Calculated properties

According to DFT-PBEsol, Ta8NbV5 [Pm] (-3% uniaxial strain along [100]) has a density of states N(E) averaged over approximately EF ± 0.4 eV of 1.425 states/eV per atom, a strain-induced change in total energy of 5.894 meV/atom and a uniaxial stress (tension positive) of -3.582 GPa.
At the HSE06 + spin-orbit coupling level, mobile electrons in stibiocolumbite (NbSbO₄) shows a Seebeck coefficient S at room temperature and doping concentration 1e+18 cm⁻³ of -731 uV/K, a Seebeck coefficient S at room temperature and doping concentration 1e+19 cm⁻³ of -533 uV/K, a Seebeck coefficient S at room temperature and doping concentration 1e+20 cm⁻³ of -337 uV/K and a Seebeck coefficient S at room temperature and doping concentration 1e+21 cm⁻³ of -151 uV/K.
According to DFT-r2SCAN, rhombohedral Ti₅Au₂C₃ [No. 166] has a shortest Ti–C bond length of 2.08 Å and a shortest Ti–Au bond length of 2.86 Å.
According to DFT-r2SCAN, orthorhombic HfCo [No. 63] has a magnitude of ms(Hf) with SOC of 0.13 μB.
According to DFT-r2SCAN, orthorhombic ScZrFe₁₀ [No. 47] has a m(Sc) of -0.51 μB and a m(Zr) of -0.67 μB.
At the r2SCAN+rVV10 level, orthorhombic In₅Se₅Br [No. 31] shows an electron band mass of 0.47 m₀.
According to DFT-r2SCAN, the (101) surface of trirutile-type Al₂TeO₆ has a γ_surf of 1.52 J/m2.
According to HSE06+D3, CdI2-type MnI₂ (remark: D3 may have made this false; in its own antiferromagnetic order) has a net magnetization of 0.00 μB per atom.
According to DFT-r2SCAN, tetragonal WSi2 [I4/mmm] has a formation enthalpy of -0.31 eV atom⁻¹. As measured, it has a formation enthalpy of -22.168 kcal/mol (298 K).
At the DFT-r2SCAN level, tetragonal Cs₂Rb₄Au₂O [No. 139] shows a size of the Rb NMR quadrupolar coupling CQ of 20.3 MHz, a highest ν_NQR(Rb) of 10.2 MHz, a principal component of the electric field gradient at the oxygen site of -0.43 ×10²¹ V/m², an asymmetry parameter η of the O EFG tensor of 0.00, a size of the O NMR quadrupolar coupling CQ of 0.267 MHz and a highest ν_NQR(O) of 0.080 MHz.
At the DFT-r2SCAN level, monoclinic Ca₂C₂H [No. 15] shows a principal component of the electric field gradient at the hydrogen site of -0.27 ×10²¹ V/m², an asymmetry parameter η of the H EFG tensor of 0.13, a size of the H NMR quadrupolar coupling CQ of 0.019 MHz and a highest ν_NQR(H) of 0.015 MHz.
According to r2SCAN with HSE06 band edges, a nitrogen antisite on the indium site in orthorhombic In₂AlN₃ [No. 36] (Δμ from equilibrium with the host's decomposition products) has a defect formation energy at mid-gap of 6.74 eV.
According to PBEsol+DMFT, Ta3TiMn8W4 [Pm-3m] has a largest persistent d-electron local moment in the paramagnet of 0.281 μB, a maximum instantaneous local moment of a d shell of 1.805 μB and a mass enhancement m*/m of 1.243.
According to r2SCAN shifted to the HSE06 gap, monoclinic SrHfS₃ [No. 11] has a n(0) of 2.45, an optical permittivity ε_opt of 6.01, a refractive index at a wavelength of 589 nm of 2.66, a Δn(λ → ∞) of 0.171, a Δn at 589 nm of 0.253 and a threshold energy for direct absorption of 1 per micrometer of 2.33 eV.
According to DFT-r2SCAN, rhombohedral Cu₂MgRh₄S₈ [No. 166] has a mean atoms-in-molecules (AIM) charge on Cu of 0.46 e, a mean atoms-in-molecules (AIM) charge on Mg of 1.69 e, a mean atoms-in-molecules (AIM) charge on Rh of 0.63 e and a mean atoms-in-molecules (AIM) charge on S of -0.64 e.
At the GW (G0W0 from r2SCAN) level, COS [R3m] (at 1.5 GPa) shows a calculated Eg of 8.25 eV.